Simulation summary

At the r2SCAN meta-GGA level, Ca₂VO₄Cl [No. 57] shows a root mean square displacement (RMSD) of O along the crystallographic a axis at 298 K of 0.099 angstrom, an O rms displacement from equilibrium along b, ⟨u_b²⟩^(1/2), at 298 K of 0.095 angstrom, an rms displacement of O along c at 298 K of 0.104 angstrom, a root mean square displacement (RMSD) of Cl along the crystallographic a axis at 298 K of 0.126 angstrom, a Cl rms displacement from equilibrium along b, ⟨u_b²⟩^(1/2), at 298 K of 0.140 angstrom and an rms displacement of Cl along c at 298 K of 0.106 angstrom.
According to r2SCAN meta-GGA, samarium chromium sulfide (SmCrS₃) [No. 62] has a root mean square displacement (RMSD) of S along the crystallographic a axis at 298 K of 0.078 angstrom, a S rms displacement from equilibrium along b, ⟨u_b²⟩^(1/2), at 298 K of 0.075 angstrom and an rms displacement of S along c at 298 K of 0.076 angstrom.